Mn2NiGe [#123] / DFT (r2SCAN) / formation energy: -0.23 eV per atom
ZrTa3Ge4Te4 [#107] / rVV10 / elastic constant C33: 51.65 GPa / elastic constant C44: 11.66 GPa / highest zone-centre vibration of the computed cell: 265.7 cm⁻¹ / Poisson's ratio (Hill average): 0.264